Calculated properties

PBEsol run on W₂Nb₃C₅ (space group P6̄m2) finished: minimum optical phonon frequency ω_min at the Γ point (imaginary modes negative) = 68.30 cm-1, phonon-limited in-plane resistivity ρ_ab at room temperature = 25.41 uOhm cm, c-axis electron-phonon resistivity at room temperature = 105.8 uOhm cm, electron-phonon coupling strength λ = 0.663, electron MFP at room temperature = 3.332 nm
r²SCAN+rVV10 run on Sn3SSe5 (space group P3m1) finished: minimum optical phonon frequency ω_min at the Γ point (imaginary modes negative) = 19.14 cm-1
r2SCAN run on NbRu₂Pt (space group P4/mmm), [100]–[001] shear strain: +2.25% finished: minimum optical phonon frequency ω_min at the Γ point (imaginary modes negative) = 119.6 cm-1
PBEsol run on CsInSe₂ (space group I4̄m2), using the CsInTe₂ cell parameters finished: minimum optical phonon frequency ω_min at the Γ point (imaginary modes negative) = 25.44 cm-1
PET-MAD-S 1.6 (machine-learned potential) run on Al₃NP₂ (space group P6₃mc) finished: minimum optical phonon frequency ω_min at the Γ point (imaginary modes negative) = 69.96 cm-1
r²SCAN+D3(BJ) run on TiPt₂Se₅Te (space group Cm) finished: minimum optical phonon frequency ω_min at the Γ point (imaginary modes negative) = 31.36 cm-1
PET-OMat-S (machine-learned potential) run on LaZn2GaAl (space group Imm2) finished: minimum optical phonon frequency ω_min at the Γ point (imaginary modes negative) = 73.71 cm-1
r2SCAN run on SrSn₂Br₅Cl (space group Cm) finished: minimum optical phonon frequency ω_min at the Γ point (imaginary modes negative) = -37.51 cm-1, one-third of the trace of the high-frequency dielectric tensor = 4.082, orientationally averaged refractive index in the long-wavelength limit = 2.020
PBEsol run on ordered Zr₂Sn₀.₇₅Ge₀.₂₅ (space group P422) finished: minimum optical phonon frequency ω_min at the Γ point (imaginary modes negative) = 82.62 cm-1
PET-MAD-S 1.6 (machine-learned potential) run on K₂HgSnSe₄ (space group I4̄2m), biaxial ε_∥ = -3%, (001) plane finished: minimum optical phonon frequency ω_min at the Γ point (imaginary modes negative) = 37.51 cm-1
MACE-MPA-0 (machine-learned potential) run on Sc₂GeTe (space group P6₃/mmc), +3.6% [112̄0] uniaxial strain finished: minimum optical phonon frequency ω_min at the Γ point (imaginary modes negative) = 71.86 cm-1
GAM run on Li₃VSe₂Te₂ (space group Cmm2) finished: minimum optical phonon frequency ω_min at the Γ point (imaginary modes negative) = 36.35 cm-1